Simulation summary

* AlBO3 [I-4m2, #119]: r2SCAN net moment per formula unit 0.00 μB
* beta-Br2Sr [Fm-3m, #225]: r2SCAN net moment per formula unit 0.00 μB
* CaMnOS [Cmc21]: r2SCAN net moment per formula unit 0.00 μB
* Dy6LiS8 [C2/m, #12]: r2SCAN (remark: 4f moments left out) net moment per formula unit 0.00 μB
* ilmenite AgSbO3 [R-3]: r2SCAN net moment per formula unit 0.00 μB
* orthorhombic BW: r2SCAN net moment per formula unit 0.00 μB
* WOS2 [Pmn21]: r2SCAN+D4 net moment per formula unit 0.00 μB
* KScTe6Tl8 [I4/m, #87]: r2SCAN+rVV10 net moment per formula unit 0.00 μB
* ZrCo2As2 [I4/mmm]: r2SCAN+rVV10 (remark: another spin order may be lower) net moment per formula unit 1.45 μB
* Al7B18 [P6/mmm]: r2SCAN net moment per formula unit 0.00 μB
* brownmillerite-type Fe2O5Sr2 [Ima2, #46]: r2SCAN+U net moment per formula unit 0.00 μB
* Cu2LaScSi2 [P-3m1, #164]: r2SCAN net moment per formula unit 0.00 μB
* FeLiO2 [Fd-3m, #227]: r2SCANh net moment per formula unit 5.0 μB
* LaNiO3 [Imma]: r2SCAN+U net moment per formula unit 1.0 μB
* NiPd2Te2 [C2]: r2SCAN net moment per formula unit 0.00 μB
* Mn3GeC [I4/mcm]: r2SCAN net moment per formula unit 7.54 μB
* KTaWO6 [P3]: r2SCANh net moment per formula unit 0.00 μB
* HgN28Si14W7 [P-6, #174]: r2SCAN net moment per formula unit 0.00 μB
* IrO4Rb4 [I4/m, #87]: PBEsol (remark: not the ground state) net moment per formula unit 3.00 μB
* Sc2GeSe5 [C2/m]: r2SCAN+rVV10 net moment per formula unit 0.00 μB
* Ti2CoPt2CuAl2 [P-4m2]: LDA (remark: not the ground state) net moment per formula unit 1.48 μB
* FeKSe2 [C2/c, #15]: r2SCAN net moment per formula unit 0.00 μB
* Sc3CO2 [C2/m]: r2SCAN net moment per formula unit 0.00 μB
* Al2GaO6Ti [R3, #146]: RPBE (remark: another spin order may be lower) net moment per formula unit 1.0 μB